DFT results

PBEsol predicts that Co4As2P2SeS3 (P1) has a transverse speed of sound in a polycrystal of 4.429 km/s and an elastic Debye temperature of 609.4 K.
PBEsol predicts that silver aluminium sulfide (R-3m) (-3.6% strain along the [1-100] axis, no transverse cell relaxation) has an energy relative to the unstrained cell of 9.674 meV/atom and a uniaxial stress, positive in tension of -4.501 GPa.
r²SCAN+rVV10 gives Mg2Al2Po5 (P-3m1) a lattice thermal conductivity along a at 300 K by the Boltzmann equation in r2SCAN of 2.39 W/(m K), a lattice thermal conductivity along b at 300 K by the Boltzmann equation in r2SCAN of 2.39 W/(m K), a lattice thermal conductivity along c at 300 K by the Boltzmann equation in r2SCAN of 0.66 W/(m K), a free path beyond which half of the heat is carried at 300 K by the Boltzmann equation in r2SCAN of 18.5 nm, a mean lattice thermal conductivity with one isotope of each element at 300 K by the Boltzmann equation in r2SCAN of 1.82 W/(m K) and a share of the heat-carrying phonons' scattering that is by four-phonon collisions at 300 K by the Boltzmann equation in r2SCAN of 17.3 %.
r2SCAN predicts that Zr3RhPt2Al3 (P-62m) (remark: metallic, and in good metals electrons carry most of the heat) has a bulk over shear modulus of 2.99, a longitudinal sound speed of 5.17 km/s, a transverse sound speed of 2.49 km/s, a mean sound speed of 2.80 km/s, a Debye temperature of 320 K and a minimum lattice thermal conductivity of 0.83 W/(m K).
r²SCAN+rVV10 gives Ag2HgSI2 (Cmc21) a calculated non-polar reference's band gap of 1.80 eV.
HSE06 with spin–orbit coupling predicts that bismuth diselenide (C2/m) has a undoped Seebeck coefficient (300 K) of -283 μV/K, a undoped Seebeck coefficient (600 K) of -122 μV/K and a undoped Seebeck coefficient (900 K) of -74 μV/K.
r²SCAN+U+rVV10 predicts that K2MnI2Cl2 (C2/m) has an energy of formation of -1.6 eV/atom.
r²SCAN+rVV10 with HSE06 band edges predicts that an interstitial H atom in zirconium(IV) sulfide (R-3m) has a transition level above valence band (+1/0) of 1.62 eV and a transition level below conduction band (+1/0) of 0.02 eV.
r²SCAN+rVV10 predicts that C18H14FN3O2S2 (P-1) has an energy above hull of 284 meV/atom, a cohesive energy of 5.07 eV/atom and a density of 1.60 g/cm³.
r²SCAN+D4 predicts that SrMg3SiN4 (I4_1/a) has a calculated band gap of 3.2 eV. As measured, it has an optical gap of 3.9 eV (tetragonal, UCr4C4-type).
PBEsol predicts that Al substituting for Ni in NiTeO (P4/nmm) (1 in 8) has a lattice constant a of 3.800 Å, a lattice constant c of 7.278 Å, a mean distance from the doped site to its 4 nearest neighbours of 1.847 Å and a change in volume per atom of -0.095 %.
r²SCAN with HSE06 band edges predicts that a Ge-on-Mg antisite in magnesium orthogermanate (Pnma) (4c (0.22, 0.25, 0.49)) (remark: further charges may be stable) has a transition level above valence band (+2/0) of 3.70 eV and a transition level below conduction band (+2/0) of 1.78 eV.
r²SCAN with HSE06 band edges predicts that interstitial Cu in Sn2O(SO4) (P-421c) (in the growth that favours it most) (remark: further charges may be stable) has a formation energy with Fermi level at valence band top (charge +2) of -1.32 eV, a formation energy with Fermi level at valence band top (charge +1) of -0.27 eV, a formation energy with Fermi level at valence band top (charge 0) of 3.05 eV and a formation energy with Fermi level at valence band top (charge -1) of 5.71 eV.
r2SCAN predicts that EuRh2Ge2 (europium rhodium germanide) (I4/mmm) has a resistivity times mean free path along worst axis of 21.1 ×10⁻¹⁶ Ω m² and a spin polarisation of current of -15 %.
r2SCAN gives Au2BiAs (R-3m) an interband ε2 (3 eV) of 9.7 and an interband ε2 (5 eV) of 4.2.
r²SCAN with HSE06 band edges predicts that Sr vacancy in SrZnO2 (Pnma) (in the growth that favours it most) has a formation energy with Fermi level at valence band top (charge 0) of 4.33 eV and a formation energy with Fermi level at valence band top (charge -2) of 5.20 eV.
r²SCAN+U+rVV10 predicts that Cs2WI2Cl4 (I4/mmm) has a nearest neighbours (W–Cl) of 2.39 Å, a nearest neighbours (W–I) of 2.80 Å and a nearest neighbours (Cs–Cl) of 3.77 Å.
r2SCAN predicts that Cs2TcCl6 (Fm-3m) has a volume of 31 Å³/atom.
r2SCAN predicts that Ba5SrPt4 intermetallic (C2/m) has a resistivity times mean free path along worst axis of 56.3 ×10⁻¹⁶ Ω m² and a spin polarisation of current of 2 %.
r2SCAN gives La8CO4N3 (R-3m) a states at the Fermi level per eV per atom of its element (La 5d) of 0.43, a states at the Fermi level per eV per atom of its element (La 4f) of 0.069, a states at the Fermi level per eV per atom of its element (C 2p) of 0.10, a states at the Fermi level per eV per atom of its element (O 2p) of 0.036 and a states at the Fermi level per eV per atom of its element (N 2p) of 0.042.
OFR2 gives Ta3Al5 intermetallic (Fmm2) an energy of formation of -0.1 eV/atom.
r²SCAN+rVV10 predicts that LiBa2Pd4Bi3 intermetallic (P-4m2) has a width of hyperbolic range of 0.00 eV and a mean interband ε2 from 800 to 2500 nm of 25.
r2SCAN gives MnFeIrSi (manganese iron iridium silicide) (F-43m) a reflectance (450 nm) of 52 %, a reflectance (550 nm) of 48 %, a reflectance (633 nm) of 45 % and a reflectance (650 nm) of 46 %.
HSE06 gives SrBi4Fe5O15 (strontium bismuth iron oxide) (P1) a calculated band gap of 1.1 eV.